Sr2CaBN3 [P4/mmm]; r2SCAN meta-GGA; vib. entropy (50 K): 14.7 J/(mol K); vib. entropy (100 K): 51.8 J/(mol K); vib. entropy (200 K): 119.7 J/(mol K); vib. entropy (298 K): 170.8 J/(mol K); vib. entropy (600 K): 275.1 J/(mol K); vib. entropy (1000 K): 359.1 J/(mol K)
BaAg₂F₈ [I-4]; r2SCAN meta-GGA; CV,m at 50 K: 79 J/(mol K); CV,m at 100 K: 142 J/(mol K); CV,m at 200 K: 206 J/(mol K); CV,m at 298 K: 234 J/(mol K); CV,m at 600 K: 263 J/(mol K); CV,m at 1000 K: 270 J/(mol K)
MgHfRh2 [Fm-3m]; r2SCAN meta-GGA; vib. entropy (50 K): 9.2 J/(mol K); vib. entropy (100 K): 38.0 J/(mol K); vib. entropy (200 K): 89.2 J/(mol K); vib. entropy (298 K): 125.2 J/(mol K); vib. entropy (600 K): 192.0 J/(mol K); vib. entropy (1000 K): 242.4 J/(mol K)
Ti4O5 [I4/m], +1% biaxial strain in the (100) plane; PBEsol+DMFT; electronic specific heat coefficient Cel/T: 13.725 mJ/(mol K²)
HfTi₃Cu₂ [P4mm]; r2SCAN meta-GGA; energy above hull (E_hull): 14 meV/atom; atomization energy per atom: 4.81 eV per atom; density of states at the Fermi level: 0.47 per eV per atom; Sommerfeld constant without mass enhancement: 6.72 mJ/(mol K²); density: 7.76 g cm⁻³; formation enthalpy with spin-orbit coupling: -0.113 eV per atom
Y₃Ga₄Si₂ [C2/m]; r2SCAN meta-GGA; energy above hull (E_hull): 2 meV/atom; atomization energy per atom: 4.42 eV per atom; density of states at the Fermi level: 0.24 per eV per atom; Sommerfeld constant without mass enhancement: 5.13 mJ/(mol K²); density: 5.56 g cm⁻³
Cu₂HgSiS₄ [I-42m]; r2SCAN meta-GGA; vib. entropy (50 K): 40.0 J/(mol K); vib. entropy (100 K): 95.2 J/(mol K); vib. entropy (200 K): 187.2 J/(mol K); vib. entropy (298 K): 254.4 J/(mol K); vib. entropy (600 K): 385.6 J/(mol K); vib. entropy (1000 K): 484.8 J/(mol K)
TaO(AsO₄) [C2]; r2SCAN, harmonic; first phonon band gap edge ratio from r2SCAN (upper/lower, 1 when there is no gap): 1.03; zero-point energy (ZPE) calculated with r2SCAN: 76.8 meV/atom; S_vib(298 K, r2SCAN): 128.8 J/(mol K)
Ce₅Ru₁₉P₁₂ [P-62m]; r2SCAN meta-GGA; energy above hull (E_hull): 0.0 meV/atom; atomization energy per atom: 5.95 eV per atom; density of states at the Fermi level: 0.55 per eV per atom; Sommerfeld constant without mass enhancement: 46.8 mJ/(mol K²); density: 9.21 g cm⁻³
SrPdSi₃ [I4mm]; r2SCAN meta-GGA; energy above hull (E_hull): 8 meV/atom; atomization energy per atom: 4.51 eV per atom; density of states at the Fermi level: 0.31 per eV per atom; Sommerfeld constant without mass enhancement: 3.70 mJ/(mol K²); density: 4.97 g cm⁻³
La₂GeP [Cmcm]; r2SCAN+rVV10; energy above hull (E_hull): 6 meV/atom; atomization energy per atom: 5.40 eV per atom; density of states at the Fermi level: 0.39 per eV per atom; Sommerfeld constant without mass enhancement: 3.72 mJ/(mol K²); density: 5.76 g cm⁻³
NbGa [Cmcm]; PBEsol+DMFT; electronic specific heat coefficient Cel/T: 1.290 mJ/(mol K²)
HfZr₂MoN₄ [P-6m2]; PBEsol+DMFT; electronic specific heat coefficient Cel/T: 9.840 mJ/(mol K²)
perovskite neodymium chromite (NdCrO3); r2SCAN+U; CV,m at 50 K: 13.0 J/(mol K); CV,m at 100 K: 36.5 J/(mol K); CV,m at 200 K: 75.5 J/(mol K); CV,m at 298 K: 96.0 J/(mol K); CV,m at 600 K: 116.0 J/(mol K); CV,m at 1000 K: 121.5 J/(mol K)
Tm₂Mn₁₂P₇ [P-6]; r2SCAN meta-GGA; energy above hull (E_hull): 0.0 meV/atom; density of states at the Fermi level: 0.55 per eV per atom; Sommerfeld constant without mass enhancement: 27.1 mJ/(mol K²); density: 6.93 g cm⁻³; total moment (4f moments not included): 0.00 μB per formula unit
CaZrCo₂ [P4/mmm], keeping the CaZrIr₂ lattice; PBEsol+DMFT; electronic specific heat coefficient Cel/T: 17.048 mJ/(mol K²)
Zr₃FeAl₃Si₂ [P-62m], (10-10) surface, d_slab = 5.7 Å; PBEsol+DMFT; electronic specific heat coefficient Cel/T: 17.631 mJ/(mol K²)
Tl₃CrSb₃S₈ [R-3m]; r2SCAN+rVV10; energy above hull (E_hull): 73 meV/atom; atomization energy per atom: 3.36 eV per atom; density of states at the Fermi level: 0.33 per eV per atom; Sommerfeld constant without mass enhancement: 11.9 mJ/(mol K²); density: 5.65 g cm⁻³; formation enthalpy with spin-orbit coupling: -0.410 eV per atom
ScZrRh₂ [Fm-3m]; r2SCAN meta-GGA; lowest optical phonon frequency at Γ (imaginary shown as negative): 121.3 cm⁻¹; isotropically averaged linear thermal expansion coefficient (TEC) at room temperature: 9.749 ×10⁻⁶ K⁻¹; Grüneisen parameter at room temperature: 2.030; constant-pressure heat capacity at room temperature: 98.92 J/(mol K); standard entropy at 298.15 K: 146.76 J/(mol K)
TaNiP [Pnma]; r2SCAN meta-GGA; CV,m at 50 K: 14.1 J/(mol K); CV,m at 100 K: 36.9 J/(mol K); CV,m at 200 K: 59.1 J/(mol K); CV,m at 298 K: 66.6 J/(mol K); CV,m at 600 K: 72.6 J/(mol K); CV,m at 1000 K: 74.1 J/(mol K)
Y₆Ni₂LiCu₃Al₆ [P-6]; PBEsol+DMFT; electronic specific heat coefficient Cel/T: 34.09 mJ/(mol K²)
Ti6IrPt5 [C2/m]; r2SCAN meta-GGA; energy above hull (E_hull): 21 meV/atom; atomization energy per atom: 6.28 eV per atom; density of states at the Fermi level: 0.58 per eV per atom; Sommerfeld constant without mass enhancement: 16.4 mJ/(mol K²); density: 13.17 g cm⁻³; formation enthalpy with spin-orbit coupling: -0.967 eV per atom
Mg2NiS4 [Imma]; PBEsol+DMFT; electronic specific heat coefficient Cel/T: 5.243 mJ/(mol K²)
PdAg [P-6m2]; r2SCAN meta-GGA; energy above hull (E_hull): 12 meV/atom; atomization energy per atom: 3.55 eV per atom; density of states at the Fermi level: 0.49 per eV per atom; Sommerfeld constant without mass enhancement: 2.32 mJ/(mol K²); density: 11.13 g cm⁻³
Mn₂FeGeN [I4/mcm]; PBEsol+DMFT; electronic specific heat coefficient Cel/T: 32.770 mJ/(mol K²)
HfNb₂Au [P4/mmm]; PBEsol+DMFT; electronic specific heat coefficient Cel/T: 7.960 mJ/(mol K²)
MoCo₂B₄ [Immm]; PBEsol+DMFT; electronic specific heat coefficient Cel/T: 5.166 mJ/(mol K²)
Bi₂OS₂ [P4/nmm]; r2SCAN+rVV10, harmonic, at constant volume; harmonic heat capacity CV at 298 K (r2SCAN): 114.5 J/(mol K)
LiZnPO4 [Pna21]; r2SCAN meta-GGA; CV,m at 50 K: 17.5 J/(mol K); CV,m at 100 K: 45.5 J/(mol K); CV,m at 200 K: 88.9 J/(mol K); CV,m at 298 K: 116.2 J/(mol K); CV,m at 600 K: 152.6 J/(mol K); CV,m at 1000 K: 165.9 J/(mol K)
Ti₄CuAl₃ [R3m], (11-20) surface, d_slab = 4.3 Å; PBEsol+DMFT; electronic specific heat coefficient Cel/T: 29.120 mJ/(mol K²)
NbAgGe₂ [P4/nmm]; PBEsol+DMFT; electronic specific heat coefficient Cel/T: 3.888 mJ/(mol K²)
K2BeGeS4 [C2]; r2SCAN, harmonic, at constant volume; harmonic heat capacity CV at 298 K (r2SCAN): 176.8 J/(mol K)